Calculated properties

monoclinic Sr6TeSe2S3 in C2/m / r2SCAN+rVV10 (remark: without LO-TO splitting) / maximum zone-center phonon frequency (no LO-TO splitting) 225 cm^-1
rhombohedral AuMgSr2 in R3m / HSE (remark: without LO-TO splitting) / maximum zone-center phonon frequency (no LO-TO splitting) 244 cm^-1
orthorhombic Cd3MgBa2Ge4 in C222, -0.5% (001) biaxial strain / PET-OMAD-S (machine-learned potential) (remark: without LO-TO splitting) / maximum zone-center phonon frequency (no LO-TO splitting) 237 cm^-1
cubic AlCoIrZr in F-43m, +2.4% biaxial strain parallel to (001), zero out-of-plane strain / HSE (remark: without LO-TO splitting) / maximum zone-center phonon frequency (no LO-TO splitting) 268 cm^-1
Cd5ZnS5Se in Cm / PET-OMat-S+D3(BJ) (machine-learned potential) (remark: without LO-TO splitting) / maximum zone-center phonon frequency (no LO-TO splitting) 302 cm^-1
tetragonal Hf3Te2 in I4/mmm / r2SCAN+rVV10 (remark: without LO-TO splitting) / maximum zone-center phonon frequency (no LO-TO splitting) 173 cm^-1
trigonal LaBaNaBr6 in P3 / GGA-PBEsol (remark: without LO-TO splitting) / maximum zone-center phonon frequency (no LO-TO splitting) 142 cm^-1
trigonal CoHf2 in P-3m1 / r²SCAN (remark: doubtful; without LO-TO splitting) / maximum zone-center phonon frequency (no LO-TO splitting) 179 cm^-1
chalcopyrite zinc tin nitride / SevenNet-l3i5+D3(BJ) (machine-learned potential) (remark: without LO-TO splitting) / maximum zone-center phonon frequency (no LO-TO splitting) 659 cm^-1
tetragonal HfBa2O4 in I4/mmm / r²SCAN (remark: without LO-TO splitting) / maximum zone-center phonon frequency (no LO-TO splitting) 544 cm^-1
tetragonal Co2BaGeP in I4mm / MACE-MPA-0 (machine-learned potential) (remark: without LO-TO splitting) / maximum zone-center phonon frequency (no LO-TO splitting) 360 cm^-1
Hf2CuAs4 in P-4m2 / MACE-MPA-0 (machine-learned potential) (remark: without LO-TO splitting) / maximum zone-center phonon frequency (no LO-TO splitting) 200 cm^-1
tetragonal ordered Hg0.8Zn0.2S in I-4m2, -0.5% axial strain in the [100] direction / PET-OMAD-S (machine-learned potential) (remark: without LO-TO splitting) / maximum zone-center phonon frequency (no LO-TO splitting) 282 cm^-1
tetragonal GaCo2Mn4Si in P-4m2 / PET-OMat-S (machine-learned potential) (remark: without LO-TO splitting) / maximum zone-center phonon frequency (no LO-TO splitting) 340 cm^-1
NaCdAlF6 in Pnma / r²SCAN (remark: without LO-TO splitting) / maximum zone-center phonon frequency (no LO-TO splitting) 700 cm^-1
orthorhombic Pd4Ca2SiGeSb2 in Amm2 / GGA-PBEsol (remark: without LO-TO splitting) / maximum zone-center phonon frequency (no LO-TO splitting) 316 cm^-1
trigonal HfSeTe in P3m1, +3.6% axial strain in the [11-20] direction / rVV10 (remark: without LO-TO splitting) / maximum zone-center phonon frequency (no LO-TO splitting) 194 cm^-1
PtGe2 in Pnnm, +1% biaxial strain in the (001) plane / GGA-PBEsol (remark: without LO-TO splitting) / maximum zone-center phonon frequency (no LO-TO splitting) 248 cm^-1
tetragonal Ga3AgAs2Se2 in P-4m2 / r²SCAN (remark: without LO-TO splitting) / maximum zone-center phonon frequency (no LO-TO splitting) 278 cm^-1
trigonal AlScYN3 in P3m1, +1.6% axial strain in the [1-100] direction / GGA-PBEsol (remark: without LO-TO splitting) / maximum zone-center phonon frequency (no LO-TO splitting) 656 cm^-1
orthorhombic NiRhMo2 in Pmmm / PET-OMat-S (machine-learned potential) (remark: without LO-TO splitting) / maximum zone-center phonon frequency (no LO-TO splitting) 238 cm^-1
tetragonal LiAgBa2Te2F2 in P-4m2 / GGA-PBEsol (remark: without LO-TO splitting) / maximum zone-center phonon frequency (no LO-TO splitting) 320 cm^-1
tetragonal NiFePt2Ca4N2 in I4/mmm, +1.6% biaxial strain parallel to (001), zero out-of-plane strain / r²SCAN (remark: without LO-TO splitting) / maximum zone-center phonon frequency (no LO-TO splitting) 829 cm^-1
Ba3Mn2S6 in I4/mmm / GGA-PBEsol (remark: without LO-TO splitting) / maximum zone-center phonon frequency (no LO-TO splitting) 356 cm^-1
warwickite-type MgFeO4B / r2SCAN+U (remark: without LO-TO splitting) / maximum zone-center phonon frequency (no LO-TO splitting) 1416 cm^-1
tetragonal GaRb2H5 in I4mm, at the lattice parameters of Rb2AuH5 / GGA-PBEsol (remark: without LO-TO splitting) / maximum zone-center phonon frequency (no LO-TO splitting) 1644 cm^-1
WMo2S2Se4 in Cm, -1.2% uniaxial strain along [010] / rVV10 (remark: without LO-TO splitting) / maximum zone-center phonon frequency (no LO-TO splitting) 389 cm^-1
SrCa2NP in P4/mmm / HSE (remark: without LO-TO splitting) / maximum zone-center phonon frequency (no LO-TO splitting) 358 cm^-1
monoclinic InPt in C2/m / r²SCAN (remark: without LO-TO splitting) / maximum zone-center phonon frequency (no LO-TO splitting) 210 cm^-1
hexagonal PbRbAs in P6_3mc / PET-MAD-S 1.6+D3(BJ) (machine-learned potential) (remark: without LO-TO splitting) / maximum zone-center phonon frequency (no LO-TO splitting) 182 cm^-1
tetragonal ZrBaLi2O4 in I-42m / MACE-MPA-0 (machine-learned potential) (remark: without LO-TO splitting) / maximum zone-center phonon frequency (no LO-TO splitting) 646 cm^-1
Pb2GeSSe5 in P3m1, on the lattice of Sn2GeSSe5 / rVV10 (remark: without LO-TO splitting) / maximum zone-center phonon frequency (no LO-TO splitting) 254 cm^-1